First-principles data

Task: estimate the r2SCAN result for the (0 0 1) facet of Ti₅NbRu₆ (space group Immm) (19.5 Å thick layer).
Answer: mean distance to the closest neighbouring atom 2.616 Å, slab thickness between the outermost nuclei 17.63 Å and shortest nearest-neighbor distance 2.502 Å

Q: What does HSE06 give for the (001) surface of ZnMoTeO6 (space group P21212) (ending in 2 O over Mo, from the bulk band edges)?
A: The valence band maximum below the vacuum level is 8.73 eV.